{"compound": "Ta₅Mo", "space_group": "P4/mmm", "method": "HSE12+SOC", "cell volume V (6 atoms) [Å³]": 105.8}
{"compound": "K6OTe2", "space_group": "Fm-3m", "method": "r2SCAN+D3(BJ)-ATM", "cell volume V (Z = 4) [Å³]": 1178, "volume per atom [Å³]": 32.73}
{"compound": "NH₄PH₂S₂", "space_group": "Cmme", "method": "r2SCAN+rVV10", "unit cell volume (40 atoms) [Å³]": 486.4, "volume per atom [Å³]": 12.16}
{"compound": "In₃AlBi₄", "space_group": "R3m", "method": "r2SCAN+SOC", "volume of the conventional unit cell (hexagonal axes) [Å³]": 895.6, "number of atoms in the cell": 24}
{"compound": "TlO(OH)", "space_group": "R3m", "method": "r2SCAN+rVV10", "unit cell volume (hexagonal axes, 12 atoms) [Å³]": 147.7}
{"compound": "Bi2Sb2SeTe5", "space_group": "Cm", "method": "DFT-LDA", "unit-cell volume [Å³]": 616.0, "number of atoms in the cell": 20}
{"compound": "BaAg₂Bi₂", "space_group": "I4/mmm", "method": "r2SCAN+rVV10", "conventional cell volume [Å³]": 294.3, "number of atoms in the cell": 10}
{"compound": "HgO2", "space_group": "Pa-3", "method": "BLYP", "volume of the unit cell (Z = 4) [Å³]": 182.8, "volume per atom [Å³]": 15.23}
{"compound": "ScB₄", "space_group": "P4/mbm", "method": "SevenNet-0 (machine-learned potential)", "unit cell volume (20 atoms) [Å³]": 188.9}
{"compound": "Hf₃V₂S₂Se₈", "space_group": "P3m1", "method": "PBE+D3(BJ)", "conventional cell volume [Å³]": 323.3, "number of atoms in the cell": 15}
{"compound": "K₂LuTe₂Cl", "space_group": "P6₃/mmc", "method": "r2SCAN+rVV10", "unit cell volume (Z = 2) [Å³]": 394.6}
{"compound": "TiFe4Au", "space_group": "F-43m", "method": "EAM (force field)", "unit cell volume [Å³]": 318.0, "number of formula units Z": 4}
{"compound": "Li2Rh3Bi3", "space_group": "P63/mcm", "method": "DFT (PBE)", "volume of the unit cell (16 atoms) [Å³]": 312.5}
{"compound": "LiIrPb₂O₆", "space_group": "R3", "method": "MACE-MPA-0 (machine-learned potential)", "remark": "doubtful: it relaxed to a cell whose proportions differ from the given one's by over 8%", "volume of the unit cell (hexagonal axes, Z = 3) [Å³]": 431.9}
{"compound": "Na3LaBr6", "space_group": "P21/c", "method": "r2SCAN+rVV10", "unit cell volume [Å³]": 1139, "number of formula units Z": 4}
{"compound": "Pb₂SnTiO₆", "space_group": "Amm2", "method": "PW91", "unit cell volume [Å³]": 295.2, "number of atoms in the cell": 20, "volume per atom [Å³]": 14.76}
{"compound": "ZrFeSi₂", "space_group": "Pbam", "method": "r2SCAN meta-GGA", "volume of the conventional unit cell [Å³]": 695.5, "number of atoms in the cell": 48}
{"compound": "Ti₂Cr₂AlC₃ MAX phase", "method": "DFT (PBEsol)", "cell volume V (16 atoms) [Å³]": 167.9}
{"compound": "Pd₂TiIn", "space_group": "Fm3̄m", "method": "r2SCAN meta-GGA", "cell volume V (16 atoms) [Å³]": 263.8}
{"compound": "HgPbSTe", "space_group": "R3m", "method": "SevenNet-0 (machine-learned potential)", "unit cell volume (hexagonal axes) [Å³]": 423.7, "number of formula units Z": 3, "volume per atom [Å³]": 35.31}
{"compound": "YWN₃", "space_group": "Pmc2₁", "method": "HSE06 hybrid DFT", "conventional cell volume [Å³]": 128.2, "number of formula units Z": 2}
{"compound": "KV₄O₁₀", "space_group": "Cmcm", "method": "AM05", "cell volume [Å³]": 803.4, "number of formula units Z": 4}
{"compound": "Cs2SiS3", "space_group": "C2/m", "method": "PET-OMAD-S (machine-learned potential)", "cell volume (24 atoms) [Å³]": 774.9}
{"compound": "4H-ZnS", "space_group": "P63mc", "method": "vdW-DF-cx", "volume of the conventional unit cell (Z = 4) [Å³]": 155.5}
{"compound": "Ga₆P₄SbAs", "space_group": "Cm", "method": "DFT (PBEsol)", "unit cell volume (Z = 2) [Å³]": 521.4}
{"compound": "Sn3Zn2Te5", "space_group": "R-3m", "method": "r2SCAN meta-GGA", "unit cell volume (hexagonal axes) [Å³]": 855.0, "number of formula units Z": 3}
{"compound": "CsCl-type CoFe", "method": "DFT (PBE)", "unit cell volume (2 atoms) [Å³]": 23.03}
{"compound": "Mn₄NiSb₂", "space_group": "I4/mcm", "method": "DFT (PBE)", "cell volume V [Å³]": 469.3, "number of atoms in the cell": 28}
{"compound": "TaNbZn₂", "space_group": "P4mm", "method": "optB88-vdW", "volume of the conventional unit cell (4 atoms) [Å³]": 67.66, "volume per atom [Å³]": 16.92}
{"compound": "δ-YH2", "space_group": "Fm-3m", "method": "r2SCAN meta-GGA", "unit cell volume (12 atoms) [Å³]": 140.8, "volume per atom [Å³]": 11.73}
{"compound": "NaNi3O6Br", "space_group": "P3", "method": "r2SCAN+rVV10", "volume of the unit cell (Z = 1) [Å³]": 149.3}
{"compound": "Sr2GaSiP", "space_group": "P21/m", "method": "r2SCAN meta-GGA", "unit-cell volume (10 atoms) [Å³]": 282.2}